Computed values

r2SCAN run on MnCoB in Pmma, orthorhombic finished: total magnetic moment per formula unit = 0.00 μB
r2SCANh run on LiNbO3-type PbZnO3 finished: total magnetic moment per formula unit = 0.00 μB
r2SCAN run on RhPd3Pt3 in R-3, rhombohedral finished: total magnetic moment per formula unit = 3.60 μB
PBE run on Mo2ReC2 in I4/mmm finished: total magnetic moment per formula unit = 0.00 μB
PBE run on Ta3Mn3Sb2 in Pmm2 (remark: another spin order may be lower) finished: total magnetic moment per formula unit = 5.55 μB
r2SCAN run on CsCaCo4P4 in P4/mmm, tetragonal (remark: the magnetic order is undecided) finished: total magnetic moment per formula unit = 1.61 μB
r2SCAN run on LuMg3 in P3m1, trigonal finished: total magnetic moment per formula unit = 0.00 μB
HSE06+D3 run on marcasite FeTe2 finished: total magnetic moment per formula unit = 0.00 μB
r2SCAN+U+rVV10 run on Mn4NBr5 in P-3m1, trigonal finished: total magnetic moment per formula unit = 0.00 μB
r2SCAN run on FeAlSi2 in Cmcm, orthorhombic finished: total magnetic moment per formula unit = 0.00 μB
r2SCAN+rVV10 run on Tl2PbCdTe4 in I222, orthorhombic finished: total magnetic moment per formula unit = 0.00 μB
r2SCAN run on NbSiS4 in C2/m, monoclinic finished: total magnetic moment per formula unit = 0.00 μB
r2SCAN+rVV10 run on AgHg2InTe4 in P-42m, tetragonal finished: total magnetic moment per formula unit = 0.00 μB
r2SCAN+rVV10 run on monoclinic InNbO4 finished: total magnetic moment per formula unit = 0.00 μB
r2SCAN+rVV10 run on AgSbTe2 in R3m, rhombohedral finished: total magnetic moment per formula unit = 0.00 μB
r2SCAN run on Ag2NbSbO6 in R-3, rhombohedral finished: total magnetic moment per formula unit = 0.00 μB
r2SCAN run on Sr2Mn3F10 in C2/m, monoclinic finished: total magnetic moment per formula unit = 0.00 μB
r2SCAN run on CaCrRh2 in P4/mmm, tetragonal (remark: another spin order may be lower) finished: total magnetic moment per formula unit = 2.69 μB
PBEsol run on CuAuO2 in R-3m (remark: doubtful: the run may have ended in a false, metastable or unconverged electronic or spin state) finished: total magnetic moment per formula unit = 0.01 μB
r2SCAN+SOC run on NbFePt2 in P4/mmm, tetragonal (remark: other calculations of this phase find no net moment) finished: total magnetic moment per formula unit = 1.50 μB
r2SCAN+rVV10 run on Cs2Au in P63/mmc (remark: the magnetic order is undecided) finished: total magnetic moment per formula unit = 0.46 μB
HSE06 run on YMoO3 in Pnma finished: total magnetic moment per formula unit = 0.00 μB
r2SCAN run on AuGaSn in P4/nmm, tetragonal finished: total magnetic moment per formula unit = 0.00 μB
r2SCAN+rVV10 run on SrIF in P4/nmm, tetragonal finished: total magnetic moment per formula unit = 0.00 μB
r2SCAN run on FePb2TaO6 in I4/m, tetragonal (remark: not the ground state) finished: total magnetic moment per formula unit = 5.0 μB
r2SCAN+rVV10 run on ZrGeTe3 in R3m finished: total magnetic moment per formula unit = 0.00 μB
rev-vdW-DF2 run on NbRuCoAg in Pmmm (remark: another spin order may be lower) finished: total magnetic moment per formula unit = 0.72 μB
r2SCAN run on Rh7IrAl8 in P4/mmm finished: total magnetic moment per formula unit = 0.00 μB
r2SCAN run on Zr2RhCu in Fm-3m, cubic finished: total magnetic moment per formula unit = 0.00 μB
r2SCAN run on NbMo2Si6 in C222, orthorhombic finished: total magnetic moment per formula unit = 0.00 μB
HSEsol run on SrSc2FeO6 in R-3 (remark: another spin order may be lower) finished: total magnetic moment per formula unit = 2.0 μB
r2SCAN run on Ca4Mn5CuNi2As8 in Fmm2, orthorhombic (remark: another spin order may be lower) finished: total magnetic moment per formula unit = 20.07 μB